First-principles data

Calculations on B3TaZr (Cmcm, No. 63) with r2SCAN yield a unscreened plasma energy of free electrons of 4.19 eV, a least unscreened plasma energy over polarisations of 3.87 eV, a lowest plasmon of 22.19 eV, a sunlight absorbed by an opaque piece of 44 %, a daylight through a 10 nm film of 22 % and a width of hyperbolic range of 0.00 eV.
With HSE06, we obtain for CaSe8Sr3 (P2, No. 3) (remark: without LO-TO splitting) a highest zone-center phonon of 263 cm-1.
With HSE06, we obtain for the (110) surface of N4Ta2Zn (Fd-3m, No. 227) (outermost layer half a plane of Ta, subsurface N, from the bulk band edges) a surface ionization energy of 4.45 eV.
Calculations on BGa5P4Sb2 (Pmm2, No. 25) with r2SCAN yield a density of 4.757 g/cm³, a mean distance to the nearest neighbour of 2.305 Å, a lattice constant a of 3.901 Å, a lattice constant b of 11.82 Å, a lattice constant c of 5.502 Å and a mean distance from the B site to its 4 nearest neighbours of 2.133 Å.